Calculated properties

- Ni₂O₆SeZn (space group R3̄): r2SCAN+U ρ 5.75 g/cm3
- CuGa2Si2N5 (space group C2): DFT (r2SCAN) ρ 5.28 g/cm3, E_coh 5.05 eV per atom
- Au₃MgMn₂ (space group P4/mmm): DFT (r2SCAN) (remark: not the ground state) ρ 11.89 g/cm3, mean nearest-neighbor separation 2.789 angstrom, lattice parameter a 3.209 angstrom, c-axis length 9.829 angstrom, mean distance between the manganese site and the 12 closest atoms 2.924 angstrom
- CClLa (space group C2/m): r2SCAN+rVV10 ρ 4.46 g/cm3, electronic DOS g(E_F) 0.341 per eV per atom
- O₈Sn₃Ti (space group Immm): DFT (r2SCAN) ρ 6.30 g/cm3, formation energy with respect to competing phases 28 meV/atom, E_coh 5.31 eV per atom
- glassy zinc indium hafnium oxide (Zn₀.₃₉In₀.₃₇Hf₀.₂₄O₁.₄₂₅): r2SCAN+rVV10 (remark: a learned potential made the glass) mass density 7.182 g/cm3, Young's modulus (Y) 112.215 GPa, average cation coordination number 5.222, mean bond length 2.089 angstrom, energy of formation -2.251 eV per atom
- LiRh₄Sb₄V₃ (space group P4̄3m): DFT (r2SCAN) ρ 8.01 g/cm3, E_coh 4.48 eV per atom
- zinc-blende CdS: DFT (r2SCAN) ρ 4.73 g/cm3, formation energy with respect to competing phases -415 meV/atom, E_coh 2.81 eV per atom [experiment: density = 4.87 g/cm³ (zincblende, 300 K); CdS (P63mc): cohesive energy = 2.84 eV per atom (heats of formation)]
- ordered In₀.₃₇₅Ga₀.₃₇₅Al₀.₂₅P (space group R3m): DFT (r2SCAN) ρ 3.975 g/cm3, mean nearest-neighbor separation 2.401 angstrom, lattice parameter a 3.977 angstrom, c-axis length 78.26 angstrom, mean distance between the phosphorus site and the 4 closest atoms 2.440 angstrom
- BeTe₂Zn (space group P4̄m2): DFT (r2SCAN) ρ 5.35 g/cm3, formation energy with respect to competing phases 19 meV/atom, E_coh 2.95 eV per atom
- glassy SiTaYON (18.8 at.% Si, 9.8 at.% Ta, 7.6 at.% Y, 44.7 at.% O and 19.2 at.% N): a learned potential mass density 4.829 g/cm3, number of atoms per unit volume 73.566 atoms/nm³, average cation coordination number 4.910
- D019 Ti3In (space group P63/mmc): DFT (r2SCAN) ρ 5.96 g/cm3, formation energy with respect to competing phases 21 meV/atom, E_coh 4.28 eV per atom, electronic DOS g(E_F) 0.68 per eV per atom
- ordered Sr₀.₅Ca₀.₅NbO₃ (space group P4/mmm), 2 + 2 superlattice: DFT (r2SCAN) ρ 5.243 g/cm3, mean nearest-neighbor separation 2.169 angstrom, lattice parameter a 4.018 angstrom, c-axis length 16.07 angstrom, Sr–neighbour distance averaged over the 12 closest atoms 2.854 angstrom, Ca–neighbour distance averaged over the 12 closest atoms 2.828 angstrom
- LiHgPb2 (space group P4mm): DFT (r2SCAN) ρ 10.46 g/cm3, formation energy with respect to competing phases 8 meV/atom, E_coh 2.10 eV per atom, electronic DOS g(E_F) 0.40 per eV per atom
- Ta3BC2 (space group Cmcm): revTPSS ρ 14.39 g/cm3, electronic DOS g(E_F) 0.22 per eV per atom
- Co₅PSi₉ (space group P1̄): DFT (r2SCAN) ρ 5.15 g/cm3, formation energy with respect to competing phases 13 meV/atom, E_coh 5.00 eV per atom, electronic DOS g(E_F) 0.27 per eV per atom